DFT results

| crystal | symmetry | case | theory | remark | Seebeck coefficient (1e+18 cm⁻³ doping, 300 K) [uV/K] | Seebeck coefficient (1e+19 cm⁻³ doping, 300 K) [uV/K] | Seebeck coefficient (1e+20 cm⁻³ doping, 300 K) [uV/K] | Seebeck coefficient (1e+21 cm⁻³ doping, 300 K) [uV/K] |
|---|---|---|---|---|---|---|---|---|
| La3BO3N2 | Pnma | p-type transport | r²SCAN + spin-orbit coupling | - | 563 | 366 | 182 | 54 |
| BaPtF6 (barium hexafluoroplatinate) | R-3m | p-type transport | r²SCAN + spin-orbit coupling | The holes are so heavy that they may hop rather than move in bands, which the calculation assumes | 822 | 623 | 425 | 224 |
| Pt4Zr2HfSb4 | I-42m | conduction-band electrons | HSE06 + spin-orbit coupling | - | -362 | -176 | -64 | -50 |
| kesterite-type copper magnesium tin selenide | - | p-type transport | HSE06 + spin-orbit coupling | - | 513 | 318 | 152 | 67 |